Simulation summary

TiSiO4 [Pmc21, #26] by rigid-ion Morse (force field) => unit cell volume 228.3 Å³, number of formula units Z 2
defect stannite ZnIn2Se4 by PBE => unit cell volume (14 atoms) 398.3 Å³